r2SCAN+U run on TiGaIn₃Fe₆MnO₁₈ (#34) finished: gain of a non-collinear order over the lowest collinear one = 10.7 meV per magnetic atom, gain of a non-collinear order with the crystal held = 9.1 meV per magnetic atom, gain of the lowest order found, collinear or not, over the try's own = 10.7 meV per magnetic atom, angle between the nearest spins that lie on no one line = 127 °, net moment per magnetic atom with spins free to turn = 0.47 μB, magnetisation with spins free to turn = 0.11 T